Computed values

compound & space group & case & method & work of adhesion to Ag(001) (r2SCAN+rVV10) [J m-2] \\
\hline
Sr2CaO3 & P-3m1 & partner: Ag(001) & r²SCAN+rVV10 & 0.68 \\